DFT results

VFeCoNi (Pmmm); r2SCAN+SOC; orbital magnetic moment of vanadium with spins along the a axis: -0.010 μ_B; orbital magnetic moment of cobalt with spins along the a axis: 0.049 μ_B; orbital magnetic moment of nickel with spins along the a axis: 0.005 μ_B; m_orb(V) for M ∥ b: -0.017 μ_B
O12Sc2Se4Sr (P-1), Sr_{i}, at the chemical potential limit most favorable to the defect; r2SCAN with HSE06 band edges (remark: further charges may be stable); formation energy (EF = Eg/2): 3.69 eV
bilayer with ZnPS3 on top of BiOI; HSE06 with r2SCAN's spin-orbit shift; theoretical band gap Eg of BiOI: 2.01 eV; theoretical band gap Eg of ZnPS3: 3.43 eV
delafossite AlCuO2 (R-3m); r2SCAN; vibrational contribution to the free energy at 50 K: 78 meV atom⁻¹; vibrational contribution to the free energy at 100 K: 77 meV atom⁻¹; vibrational contribution to the free energy at 200 K: 70 meV atom⁻¹; vibrational contribution to the free energy at 298 K: 56 meV atom⁻¹; vibrational contribution to the free energy at 600 K: -18 meV atom⁻¹; vibrational contribution to the free energy at 1000 K: -171 meV atom⁻¹
As4Hf3Ti4 (Immm); r2SCAN; electron occupation of the 5d subshell per hafnium atom: 3.2; band center ε_5d − EF of occupied Hf states: -2.46 eV; electron occupation of the 3d subshell per titanium atom: 3.0; band center ε_3d − EF of occupied Ti states: -1.61 eV; electron occupation of the 4s subshell per arsenic atom: 1.5; band center ε_4s − EF of occupied As states: -12.10 eV
rock-salt OSr (Fm-3m), under biaxial strain of -2.4% in the (110) plane; HSE06+BSE; 589 nm refractive index with excitonic contributions included: 2.080 [expt.: unstrained OSr (Fm-3m): refractive index = 1.867 (at 600 nm)]
BaO6Si2V (I4/m); r2SCAN+U; volume: 14.4 Å³/atom
a-As19P15Sb10Te56; r2SCAN with HSE06's shift (remark: a learned potential made the glass; this method failed a lab check: Tauc gap, between like materials); theoretical Tauc gap: 0.589 eV